With HSE06, we obtain for the (101) surface of Nb2Rh2GaSb [I-42d] (ending in half a plane of Rh over NbSb, Rh and NbGa, from the bulk band edges) a surface electron affinity χ of 3.6 eV. Calculations on the Im-3m W(110)/P6_3/mmc BaAgSb(11-20) interface, lattice match 2 with r2SCAN+rVV10 (remark: this method failed a lab check: work of separation) yield an interface separation energy of 2.14 J m-2. Calculations on KBaGdWO6 [No. 216] with r2SCAN yield a calculated smallest direct band-gap energy Eg,dir of 2.94 eV and a calculated electronic band gap Eg with SOC included of 2.88 eV. With r2SCAN, we obtain for ZrFe4B (zirconium iron boride) [No. 191] a mean Bader effective charge QB of Zr of 1.62 e, a mean Bader effective charge QB of Fe of -0.20 e and a mean Bader effective charge QB of B of -0.82 e. With r2SCAN, we obtain for the Ta2AsO6F (011) surface [No. 74] (remark: perhaps lowered by a distortion) an E_surf of 0.2 J m-2. Calculations on Rb3Li2I5 (rubidium lithium iodide) [No. 71] with r2SCAN+D3(BJ) (remark: doubtful: it includes the strain energy of another functional's geometry) yield a ΔEf of -1.8 eV atom⁻¹. With r2SCAN+rVV10, we obtain for the P4_2/mnm ZnF2(100)/P4_2/ncm AuI(001) interface, lattice match 2 an interface separation energy of 0.160 J m-2, a shortest distance across the interface of 3.01 Å and an interfacial dipole of 0.107 eV. Calculations on Mg2Hg2S3Se [No. 156] (at the lattice parameters of Mg2Cd2S3Se) with PET-OMat-S (machine-learned potential) yield a lowest zone-centre optic mode frequency (negative when imaginary) of 22.89 cm⁻¹. With r2SCAN+U, we obtain for Mn9Fe4O24 [Cm] a hole effective mass along [010] of 1.6 m_e and a c-axis hole effective mass of 2.6 m_e. With HSE06+SOC, we obtain for conduction electrons in sodium indium tungstate (NaInW2O8) [No. 13] (remark: The electrons are so heavy that they may hop rather than move in bands, which the calculation assumes) a maximum PF/τ at room temperature of 13 ×10¹⁰ W/(m K² s), a maximum PF/τ at 600 K of 16 ×10¹⁰ W/(m K² s) and a maximum PF/τ at 900 K of 16 ×10¹⁰ W/(m K² s). Calculations on CaScIn6 [P4/mmm] with PET-OMat-S (machine-learned potential) yield a ΔEf of -0.3 eV atom⁻¹. With r2SCAN+rVV10, we obtain for the Cm AlGa3N4(010) [wurtzite (11-20)]/F-43m CuBr(110) interface an interface separation energy of 0.82 J m-2, a shortest distance across the interface of 1.88 Å and an interfacial dipole of -0.48 eV. With r2SCAN shifted to the HSE06 gap, we obtain for AlGeF5 [No. 71] a direct optical absorption onset E_onset at 1 μm⁻¹ of 6.01 eV, a calculated blueshift of the absorption onset from the bandgap of 0.81 eV, a direct optical absorption onset E_onset at 10 μm⁻¹ of 6.13 eV, a direct absorption coefficient at 589 nm of 0.00 per μm and a limiting efficiency of a 0.5-micrometre-thick solar cell based on the direct absorption spectrum of 0.0 %. With r2SCAN, we obtain for Cs2PtC2 (cesium platinum carbide) [No. 164] (at T = 300 K) an intragrain lattice thermal conductivity along a for a grain size of 100 nm of 0.94 W m-1 K-1, a κL along b in a single 100 nm grain of 0.94 W m-1 K-1 and a lattice thermal conductivity along the c axis within a single 100 nm grain of 13 W m-1 K-1. Calculations on Ba3Sr2Si2N6 [No. 15] with r2SCAN+SOC yield an intrinsic σ/τ along the most conductive axis at 900 K of 0.00035 ×10¹⁸ per Ω m s and an undoped σ/τ along the least conducting axis at 900 K of 0.00021 ×10¹⁸ per Ω m s. With r2SCAN, we obtain for Sc4Ir2ZnGa [R-3m] a bulk modulus of 129 GPa. With r2SCAN+rVV10 with HSE06 band edges, we obtain for F incorporated on the O sublattice in CaB5O8(OH)·H2O [No. 14] (lattice site 4e (0.21, 0.07, 0.07), growth environment where the defect forms most readily) an E_f(q = +1, EF = E_VBM) of -1.64 eV and an E_f(q = -1, EF = E_VBM) of 5.97 eV. Calculations on Li4TaN3 (lithium tantalum nitride) [No. 73] with r2SCAN yield a mean Bader effective charge QB of Li of 0.87 e, a mean Bader effective charge QB of Ta of 2.34 e and a mean Bader effective charge QB of N of -1.93 e. With r2SCAN, we obtain for orthorhombic lithium orthothiostannate an average on-site IFC (Li) of 38 N/m, an average on-site IFC (Sn) of 255 N/m and an average on-site IFC (S) of 112 N/m. Calculations on SrAu2P [I-4m2] with PBEsol yield a bulk resistivity at room temperature of 98 uOhm cm. Calculations on Tl2HgPdCl6 [C2/m] with r2SCAN+rVV10 yield an EFG tensor eigenvalue Vzz for Tl of -2.33 ×10²¹ V/m² and a Tl quadrupolar asymmetry parameter ηQ of 0.54. With HSE06, we obtain for OsOCl4 [No. 14] a calculated energy gap of 2.4 eV. With LDA, we obtain for Cs4RbCuO2Se [P4/mmm] (remark: doubtful: it includes the strain energy of another functional's geometry) a ΔEf of -1.2 eV atom⁻¹. Calculations on Ba3Hf2O5S2 [I4/mmm] with r2SCAN yield a hull distance of 57 meV/atom, a cohesive energy of 6.47 eV atom⁻¹, a ρ of 6.91 g cm⁻³ and a formation energy with SOC of -3.223 eV atom⁻¹.